Hf2ZrTiO8 (C2/m) / SevenNet-l3i5 (machine-learned potential) / unit cell volume 296.3 Å³ / number of formula units Z 2
Tl2RhIrS4 (R-3m) / r2SCAN+rVV10 / unit cell volume (hexagonal axes, Z = 3) 481.4 Å³
Sn3Ge3N8 (C2) / GGA-PBE / unit cell volume 374.5 Å³ / number of formula units Z 2
KLiTe (P4/nmm) / rev-vdW-DF2 / unit cell volume 176.3 Å³ / number of formula units Z 2 / volume per atom 29.38 Å³
Pb6S5Te (P2/m) / r2SCAN+rVV10 / unit cell volume (Z = 1) 329.6 Å³
YPdGa (P-62m) / r2SCAN-L / unit cell volume (9 atoms) 177.2 Å³
D022 VNi3 / r²SCAN / unit cell volume (Z = 2) 86.84 Å³
Ta5Bi (P2/m) / SevenNet-l3i5 (machine-learned potential) (remark: doubtful: it relaxed to a cell whose proportions differ from the given one's by over 8%) / unit cell volume 115.3 Å³ / number of atoms in the cell 6 / volume per atom 19.22 Å³
SnO2 (P6_3/mmc) / DFT-LDA / unit cell volume (Z = 4) 326.8 Å³ / volume per atom 27.23 Å³
Sr(N3)2 (Fddd) / PBE+D3 / unit cell volume (56 atoms) 841.7 Å³
Ru5Co3Ni2 (Cmmm) / MACE-MPA-0 (machine-learned potential) / unit cell volume 248.5 Å³ / number of formula units Z 2 / volume per atom 12.43 Å³
TaMoC2 (P-6m2) / GGA-PBEsol / unit cell volume (4 atoms) 42.83 Å³ / volume per atom 10.71 Å³
In3AsSb2 (P3m1) / GGA-PBE / unit cell volume 205.2 Å³ / number of formula units Z 1
Hf2CoNiPt2Si4 (Cm) / PET-OMat-S (machine-learned potential) / unit cell volume (20 atoms) 294.0 Å³
RuCoCu2 (P4/mmm) / r²SCAN (remark: doubtful) / unit cell volume (Z = 1) 48.57 Å³ / volume per atom 12.14 Å³
Ti6BSi2 (P-62m) / MACE-MPA-0 (machine-learned potential) / unit cell volume (Z = 1) 131.6 Å³
Be4SiN4 (P3m1) / r²SCAN / unit cell volume 67.50 Å³ / number of formula units Z 1 / volume per atom 7.500 Å³
LiTiCo2 (Fm-3m) / r²SCAN / unit cell volume (16 atoms) 186.6 Å³
ScHf3Nb2 (P-62m) / GGA-PBEsol / unit cell volume 122.6 Å³ / number of atoms in the cell 6
Sc6AgZn5 (Cmmm) / r²SCAN / unit cell volume 449.5 Å³ / number of formula units Z 2 / volume per atom 18.73 Å³
PtAuCuZn (Pmmm) / SevenNet-l3i5 (machine-learned potential) / unit cell volume (4 atoms) 59.34 Å³
As10Te3 (R-3m) / r2SCAN+rVV10 / unit cell volume (hexagonal axes, 39 atoms) 939.9 Å³ / volume per atom 24.10 Å³
C8H6N2O2Se4 (P-1) / r2SCAN+D4 / unit cell volume 289.9 Å³ / number of formula units Z 1 / volume per atom 13.18 Å³
Hf5GaTe2 (I4/mcm) / r2SCAN+rVV10 / unit cell volume (Z = 4) 647.4 Å³